{"formula": "a-SiAlOxNy (Si:Al = 67:33, O:N = 35:65)", "xc": "r2SCAN+rVV10", "remark": "a learned potential made the glass; this method failed its lab check; its conductivities tend to be low", "diffuson thermal conductivity (Allen-Feldman) at room temperature [W m-1 K-1]": 1.35, "thermal diffusivity a (T = 300 K) [mm²/s]": 0.624}